Computed values

| Formula | Symmetry | System | Functional | Result |
|---|---|---|---|---|
| NiCo5S8 | F-43m | - | r²SCAN | total magnetic moment per atom 0.07 Bohr magnetons per atom |
| La2TaNbO8 | C2 | -0.8% biaxial strain in the (100) plane | HSE06 | computed minimum vertical band gap 5.583 eV |
| Hg5S2Se2Te | I-4m2 | - | HSE06 | mean atomic volume 29.1 Å³ per atom |
| Ti2CoAs | P21/m | - | r²SCAN | Fermi-level density of states 0.64 per eV per atom |
| Sc2RuAl | Fm-3m | - | r²SCAN | total magnetic moment per atom 0.00 Bohr magnetons per atom |
| defect chalcopyrite mercury gallium selenide | - | - | r2SCAN+rVV10 | mean onsite force constant of the mercury atoms 73 N/m; mean onsite force constant of the gallium atoms 156 N/m; mean onsite force constant of the selenium atoms 129 N/m |
| Bi2Cu(SeO3)4 | P21/c | - | r²SCAN | elastic stiffness C11 71.5 GPa; elastic stiffness C12 22.2 GPa; elastic stiffness C13 31.9 GPa; elastic stiffness C22 55.7 GPa; elastic stiffness C23 26.9 GPa; elastic stiffness C33 40.2 GPa |
| AgTlSe2 | R-3m | under biaxial strain of +1.2% in the (11-20) plane | PBEsol | average DOS within approximately ±0.2 eV of the Fermi level 0.650 states/eV per atom; ⟨v_F⟩ 5.469 10⁵ m/s; strain-induced change in total energy 1.864 meV per atom; direction-averaged in-plane stress σ_ip (positive for tension) 1.006 GPa |